{"formula": "Cs₅Rb₃Sn₄Cl₁₆", "sg": "No. 26", "xc": "r2SCAN+rVV10", "volume of the conventional unit cell (56 atoms) [Å³]": 2048}
{"formula": "HgCrSbO4", "sg": "Pnma", "xc": "PBE+U", "volume of the conventional unit cell (28 atoms) [Å³]": 465.4, "volume per atom [Å³]": 16.62}
{"formula": "KAg₂VCl₆", "sg": "No. 146", "xc": "r2SCAN+U+rVV10", "volume of the conventional unit cell (hexagonal axes, Z = 3) [Å³]": 735.3}
{"formula": "Ge2Si", "sg": "P3m1", "xc": "GFN1-xTB (tight binding)", "volume of the conventional unit cell [Å³]": 281.6, "number of formula units Z": 4}